Computed values

InPbCsBr5Cl in No. 1 was studied in DFT (PBEsol), where its volume of the conventional unit cell (Z = 1) equals 362.6 Å³.

HgLiB3O6 in No. 14 was studied in DFT (r2SCAN), where its volume of the conventional unit cell (44 atoms) equals 488.8 Å³ and its volume per atom equals 11.11 Å³.

CuCaN in No. 194 was studied in PET-MAD-S 1.6 (machine-learned potential), where its volume of the conventional unit cell equals 80.30 Å³ and its number of formula units Z equals 2.

Within DFT (r2SCAN), W2SrBaO8 in No. 82 is found to have a volume of the conventional unit cell of 379.5 Å³ and a number of formula units Z of 2.

Within WC, PtFeB2 in No. 26 is found to have a volume of the conventional unit cell of 73.59 Å³ and a number of formula units Z of 2.

MoMn7O12 in No. 160 was studied in DFT (r2SCAN), where its volume of the conventional unit cell (hexagonal axes, 60 atoms) equals 676.2 Å³ and its volume per atom equals 11.27 Å³.

Within DFT (r2SCAN), Ni4BaAs2 in No. 65 is found to have a volume of the conventional unit cell of 239.4 Å³, a number of formula units Z of 2 and a volume per atom of 17.10 Å³.

Within DFT (PBEsol), InScY2N4 in No. 166 is found to have a volume of the conventional unit cell (hexagonal axes, 24 atoms) of 317.3 Å³.